At the AM05 level, SnSi3 in No. 63 shows a unit cell volume of 371.1 Å³, a number of formula units Z of 4 and a volume per atom of 23.19 Å³.
According to r2SCAN, lithium nickel dioxide in No. 12 has a volume of the unit cell (Z = 2) of 66.32 Å³ and a volume per atom of 8.290 Å³.
According to HISS, In5GaAs2Sb4 in C2 has a conventional cell volume (Z = 2) of 743.8 Å³ and a volume per atom of 30.99 Å³.
At the MACE-MPA-0 (machine-learned potential) level, MgSc2Al in No. 225 shows a cell volume V of 337.5 Å³, a number of atoms in the cell of 16 and a volume per atom of 21.09 Å³.